* Ta4FeSi (space group P4/mcc): r2SCAN+SOC Ta orbital moment for magnetization along the c axis -0.002 Bohr magnetons, Fe orbital moment for magnetization along the c axis 0.085 Bohr magnetons, orbital contribution to the Fe magnetic moment with spins oriented along the a axis 0.035 Bohr magnetons
* CaFeCuC (space group P4/nmm): r2SCAN+SOC Fe orbital moment for magnetization along the c axis 0.008 Bohr magnetons
* CaMnGe2O7 (space group #5): r2SCAN+SOC m_orb(Mn) for M ∥ [1 0 −0.20] -0.022 Bohr magnetons
* ScMn3C (space group #221): r2SCAN+SOC orbital moment μ_L of Sc with magnetisation parallel to [1 −1 −1] -0.003 Bohr magnetons, orbital moment μ_L of Sc with magnetisation parallel to [110] 0.000 Bohr magnetons
* Hf2Mn (space group P-3m1): r2SCAN+SOC orbital contribution to the Mn magnetic moment with spins oriented along the a axis -0.035 Bohr magnetons
* MnRuAs (space group #189): r2SCAN+SOC orbital contribution to the Ru magnetic moment with spins oriented along the a axis 0.001 Bohr magnetons
* CuMnSnS4 (space group #74): r2SCAN+SOC Cu orbital moment for magnetization along the c axis 0.012 Bohr magnetons, orbital contribution to the Cu magnetic moment with spins oriented along the a axis 0.008 Bohr magnetons
* TiVRhIn (space group #216): r2SCAN+SOC orbital contribution to the Ti magnetic moment with spins oriented along the a axis 0.006 Bohr magnetons, orbital contribution to the V magnetic moment with spins oriented along the a axis -0.010 Bohr magnetons, orbital contribution to the Rh magnetic moment with spins oriented along the a axis -0.004 Bohr magnetons
* Y12Co6Cu (space group #204): r2SCAN+SOC orbital contribution to the Y magnetic moment with spins oriented along the a axis -0.003 Bohr magnetons, orbital contribution to the Co magnetic moment with spins oriented along the a axis 0.040 Bohr magnetons, orbital contribution to the Cu magnetic moment with spins oriented along the a axis -0.007 Bohr magnetons
* NbCoRuZn (space group #216): r2SCAN+SOC Ru orbital moment for magnetization along the c axis 0.002 Bohr magnetons
* MnV2S4 (space group #12): r2SCAN+SOC m_orb(V) for M ∥ b -0.018 Bohr magnetons
* TiCoPt2 (space group #139): r2SCAN+SOC Ti orbital moment for magnetization along the c axis -0.002 Bohr magnetons, Co orbital moment for magnetization along the c axis 0.068 Bohr magnetons
* CaAgF6 (space group #2): r2SCAN+SOC m_orb(Ag) for M ∥ [0.24 −0.87 1] 0.005 Bohr magnetons, m_orb(Ag) for M ∥ [1 −0.67 −0.74] 0.057 Bohr magnetons
* PdCrF6 (space group #148): r2SCAN+SOC m_orb(Pd) for M ∥ [−0.32 1 −0.09] 0.064 Bohr magnetons, m_orb(Cr) for M ∥ [−0.32 1 −0.09] -0.022 Bohr magnetons, m_orb(Pd) for M ∥ [0.93 1 0.57] 0.071 Bohr magnetons, m_orb(Cr) for M ∥ [0.93 1 0.57] -0.018 Bohr magnetons
* W2CoIr5 (space group #38): r2SCAN+SOC orbital contribution to the Co magnetic moment with spins oriented along the a axis 0.069 Bohr magnetons
* Y2CoC (space group #71): r2SCAN+SOC orbital contribution to the Y magnetic moment with spins oriented along the a axis 0.000 Bohr magnetons, orbital contribution to the Co magnetic moment with spins oriented along the a axis 0.034 Bohr magnetons, orbital contribution to the C magnetic moment with spins oriented along the a axis 0.001 Bohr magnetons, m_orb(Co) for M ∥ b 0.062 Bohr magnetons, m_orb(C) for M ∥ b -0.002 Bohr magnetons
* VCrC (space group P3m1): r2SCAN+SOC orbital moment μ_L of V with magnetisation parallel to [1 2 −3] 0.000 Bohr magnetons, orbital moment μ_L of Cr with magnetisation parallel to [1 2 −3] -0.003 Bohr magnetons
* V3Ni2Ir3 (space group Immm): r2SCAN+SOC orbital contribution to the Ni magnetic moment with spins oriented along the a axis 0.004 Bohr magnetons, m_orb(Ni) for M ∥ b 0.000 Bohr magnetons
* FeIr2Ge4 (space group #12): r2SCAN+SOC m_orb(Fe) for M ∥ b 0.068 Bohr magnetons